[DFT (PBEsol)] Li2GeWO6 in R3, No. 146: static dielectric constant = 33.8